According to DFT (r2SCAN), Y2NiPtC (space group P4/mmm) has an ε_1 at 633 nm of 1.2 and an imaginary relative permittivity (2nk) at 633 nm of 19.
According to r2SCAN+rVV10, SrSn5Se6 (space group C2/m) has an E_hull of 57 meV/atom, a cohesive energy of 3.70 eV per atom, a ρ of 5.78 g/cc and a heat of formation with spin-orbit effects included of -0.730 eV per atom.
At the DFT (r2SCAN) level, In4Sb3Se (space group I-42m) shows an RMS Fermi speed of 0.66 ×10⁶ m/s, an Allen–Dynes logarithmically averaged phonon energy of 6.2 meV, a coupling-weighted RMS phonon energy of 9.7 meV, an Eliashberg function moment 2∫ω α²F(ω) dω of 43 meV², a median phonon energy weighted by α²F(ω)/ω of 5.0 meV and a maximum phonon energy of 21 meV.
According to DFT (r2SCAN), Ti2IrPdAl2 (space group P-6m2) has an ε_1 at 633 nm of -3.8 and an imaginary relative permittivity (2nk) at 633 nm of 23.
At the DFT (r2SCAN) level, Fe2Ir3 (space group R-3m) shows a Fe 3d electron count per atom (filled states) of 6.6, an occupied Fe 3d band center relative to the Fermi level of -3.21 eV, an Ir 5d electron count per atom (filled states) of 8.0 and an occupied Ir 5d band center relative to the Fermi level of -3.63 eV.
According to r2SCAN+U, angelellite (Fe4O3(AsO4)2) (space group P-1) has a single-crystal elastic constant C44 of 64.8 GPa, a single-crystal elastic constant C55 of 71.1 GPa, a single-crystal elastic constant C66 of 58.6 GPa, a single-crystal elastic constant C14 of 8.4 GPa, a single-crystal elastic constant C15 of -8.2 GPa and a single-crystal elastic constant C16 of -5.4 GPa.
According to hybrid DFT (HSE06), TlNi3ScHf3Te8 (space group P3m1) (temperature: 300) has a largest eigenvalue of the κ_l tensor at 300 K (HSE06 + BTE) of 1.02 W/mK, a κ_L,avg (300 K, isotopically pure, BTE, HSE06) of 0.72 W/mK, a fraction of the scattering of heat-carrying phonons arising from four-phonon (4ph) processes in an HSE06 Boltzmann transport calculation at 300 K of 19.7 %, a phonon MFP at 50% of cumulative κ_L at 300 K from the HSE06 Boltzmann transport equation of 21.9 nm, an a-axis lattice thermal conductivity at 300 K (BTE, HSE06) of 1.02 W/mK and a phononic thermal conductivity κ_ph parallel to the crystallographic b axis at 300 K from the BTE at the HSE06 level of 1.02 W/mK.
According to r2SCAN+rVV10, Na2LiTaS4 (space group P-42m) has a Ta 5d electron count per atom (filled states) of 3.7, a S 3p electron count per atom (filled states) of 4.8 and a band center ε_3p − E_VBM of occupied S states of -1.24 eV.
According to hybrid DFT (HSE06), Ba2Br5 (space group Ibam) (-1.5% biaxial strain in the (001) plane) has a calculated band gap of 0.00 eV.
At the DFT (r2SCAN) level, La3LuBeS7 (space group P63) shows an avg. Bader vol. (La) of 21.6 Å3, an avg. Bader vol. (Lu) of 12.7 Å3, an avg. Bader vol. (Be) of 2.1 Å3 and an avg. Bader vol. (S) of 29.2 Å3.
At the r2SCAN shifted to the HSE06 gap level, Li4PbCrO6 (space group C2) shows a refractive index (589 nm, 5° from c) of 2.02, a real part of the refractive index at 589 nm with the electric field 31° off the a axis of 2.19 and a n(589 nm) at 22° from the b axis of 2.37.
According to PET-OMAD-S (machine-learned potential), ordered KC2N2I0.5Br0.5 (space group C2/m) has a mean atomic volume of 25.2 Å^3/atom.
At the WC level, the (001) surface of Li9BiSb2 (space group Immm) (20.8 Å film) shows an E_vac − E_CBM of 2.98 eV.
According to DFT (r2SCAN), Ti4NbC4 (space group I4/m) has a wavenumber shift per unit pressure of the highest-lying mode of 2.7 cm-1/GPa, a γ_i of the highest-frequency mode of 0.90, a minimum mode Grüneisen parameter for frequencies at or above 50 cm-1 of 0.8 and an incompressibility of 221 GPa.
According to hybrid DFT (HSE06), C on N's site next to Si on N's site in beta-Si3N4 (space group P63/m) (remark: the host may rearrange around C_N–Si_N(+2)) has a M_tot (q = +2) of 0 Bohr magnetons.
According to r2SCAN with spin–orbit coupling, conduction-band electrons in KMg(NH)(NH2) (space group Pnma) has a (S²σ/τ)_max at T = 300 K of 2.7 ×10¹⁰ W/(m K² s), a (S²σ/τ)_max at T = 600 K of 7.3 ×10¹⁰ W/(m K² s) and a (S²σ/τ)_max at T = 900 K of 13 ×10¹⁰ W/(m K² s).
At the DFT (PBEsol) level, FrCsPtH2 (space group P4/nmm) (4 + 4 superlattice) shows an electron effective mass of 0.38 mₑ.
According to DFT (PBEsol), Ti2AlC (space group R-3m) has a softest optical mode frequency at q = 0 (negative if unstable) of 177.6 1/cm.
At the DFT (r2SCAN) level, CaAuGa (space group P-6m2) shows a partial DOS of Ca 3d states at E_F per eV and Ca atom of 0.29, a partial DOS of Au 5d states at E_F per eV and Au atom of 0.084, a partial DOS of Ga 4s states at E_F per eV and Ga atom of 0.045 and a partial DOS of Ga 4p states at E_F per eV and Ga atom of 0.71.
At the DFT (LDA) level, MgTi3Co4 (space group R-3m) shows a calculated band gap of 0.00 eV.
According to r2SCAN+rVV10, K3Sc3PaS8 (space group R-3m) has a S 3p electron count per atom (filled states) of 4.8 and a band center ε_3p − E_VBM of occupied S states of -3.75 eV.
According to DFT (r2SCAN), CaSn2O5 (space group P-1) has a root-mean-square displacement of Ca along one axis at 298 K of 0.084 angstrom, a root-mean-square displacement of Sn along one axis at 298 K of 0.067 angstrom and a root-mean-square displacement of O along one axis at 298 K of 0.090 angstrom.
At the hybrid DFT (HSE06) level, the (152) face of ordered Cd0.2Zn0.8Te0.8Se0.2 (space group Imm2) (outermost layer Zn4Te4, subsurface CdSe, from the bulk band edges) shows a surface IP of 5.69 eV.
At the r2SCAN+U level, a chemically disordered alloy of Sr1.333Ba0.667Ti6O13 (space group C2/m) shows a site-averaged size of the atomic-sphere spin moment on titanium of 0.16 Bohr magnetons.
According to DFT (r2SCAN), Ca3Pd2Al9 (space group Immm) has an unscreened plasma frequency of 3.85 eV, a root-mean-square Fermi velocity of 5.85 ×10⁵ m/s, a product of resistivity and mean free path of 20.4 ×10⁻¹⁶ Ω m², a min. plasma freq. of 3.57 eV, an ω_p,max of 4.13 eV and a resistivity × MFP along the best axis of 18.1 ×10⁻¹⁶ Ω m².
According to DFT (r2SCAN), Mg2HfAu3 (space group P4/mmm) has a ΔE_f of -0.57 eV per atom.
According to HSE12s, Rb2PdF5 (space group P4/mmm) (at 7.5 GPa) has a calculated band gap of 0.00 eV.
According to the study of doping limits (r2SCAN+rVV10, against HSE06's band edges), BiSb3S6 (space group P21/m) has a p-type Fermi-level pinning energy above the valence-band maximum of 0.37 eV, an n-type doping limit below the conduction band minimum of 0.43 eV and a larger of the n-type and p-type doping limits of 0.43 eV.
According to r2SCAN with HSE06 band edges, substitutional nitrogen on the sulfur site in Dy2OS2 (space group P21/c) (site 4e at 0.42 0.22 0.47, in the growth that favours it most) has a formation energy at the VBM for charge state 0 of 2.60 eV and a formation energy at the VBM for charge state -1 of 3.67 eV.
According to DFT (r2SCAN), the (100) face of Sr3Al2Ge4 (space group C2/m) (outermost layer Sr, subsurface SrGe and, on the other side, outermost layer SrGe, subsurface AlGe) has a mean E_surf of 0.80 J m-2 and a mean tensile surface stress averaged over in-plane directions of 0.4 N/m.
According to DFT (PBEsol), NaBO2 (space group Cmc21) (-3% uniaxial strain along [010]) has a softest optical mode frequency at q = 0 (negative if unstable) of 54.69 1/cm.
According to DFT (r2SCAN), the (010) surface of CaPdSn2 (space group Cmcm) (ending in Ca over 2 Sn) has a directionally averaged tensile surface stress of 0.4 N/m.